Formula; Symmetry; Functional; Result
BeNa4Cl6; Cc; r2SCAN+rVV10; "volume of the conventional unit cell 1079 Å³; number of formula units Z 4"
C18H36I20N4; P-1; r2SCAN+rVV10; cell volume V (78 atoms) 1323 Å³
ThTe2; P-3m1; DFT (r2SCAN); "cell volume V 126.7 Å³; number of atoms in the cell 3"
Pb4Pt; Ccce; optB88-vdW; "cell volume V 603.3 Å³; number of atoms in the cell 20"
Zn10AuPd; C2/m; DFT (r2SCAN); cell volume (Z = 2) 341.0 Å³
Ba2MgB2O6; R-3m; r2SCAN0; "volume of the unit cell (hexagonal axes) 405.2 Å³; number of formula units Z 3"
Ni5SiAs; P4/mmm; DFT (LDA); "cell volume V 78.46 Å³; number of atoms in the cell 7; volume per atom 11.21 Å³"
Ce3Pd3Bi4; I-43d; r2SCAN+D4; conventional cell volume (40 atoms) 1019 Å³
Pt7ZrGe2; I4/mmm; DFT (r2SCAN); "unit cell volume (20 atoms) 329.0 Å³; volume per atom 16.45 Å³"
ZnCd2MgTe4; R3m; hybrid DFT (HSE06); volume of the conventional unit cell (hexagonal axes, 24 atoms) 800.3 Å³
Ba2SnPbO6; P4/mmm; DFT (PBE); "unit cell volume (10 atoms) 155.1 Å³; volume per atom 15.51 Å³"
SiGe; P3m1; rVV10; "cell volume V 133.8 Å³; number of formula units Z 3; volume per atom 22.30 Å³"
Si3Te4; R-3m; r2SCAN+rVV10; "cell volume (hexagonal axes, 21 atoms) 534.0 Å³; volume per atom 25.43 Å³"
PtTiSi; F-43m; DFT (PBEsol); "volume of the unit cell 199.2 Å³; number of atoms in the cell 12; volume per atom 16.60 Å³"
MoWSe6; P4/mmm; DFT (PBE); "unit-cell volume 241.8 Å³; number of atoms in the cell 8"
Re2B; I4/mcm; DFT (LDA); "conventional cell volume 134.9 Å³; number of formula units Z 4; volume per atom 11.24 Å³"
Cd3MgSe3Te; Amm2; DFT (r2SCAN); conventional cell volume (16 atoms) 476.0 Å³
NaS; R3m; DFT (PBEsol); cell volume (hexagonal axes, 12 atoms) 268.2 Å³
LiSbS2; P2_1/m; PET-OMat-S (machine-learned potential); unit-cell volume (8 atoms) 173.4 Å³
La2Mg; Cmcm; DFT (PBEsol); "cell volume 379.0 Å³; number of atoms in the cell 12"
CaCoGeO4; Pnma; r2SCAN+U; "volume of the unit cell (Z = 4) 361.5 Å³; volume per atom 12.91 Å³"
BiAgCu4; F-43m; DFT (r2SCAN); "conventional cell volume 361.0 Å³; number of formula units Z 4"
TaLaN2O; Fmmm; DFT (r2SCAN); "volume of the unit cell (40 atoms) 526.0 Å³; volume per atom 13.15 Å³"
In2Zn2RhPdTi2; P-4m2; DFT (r2SCAN); unit cell volume (Z = 1) 128.7 Å³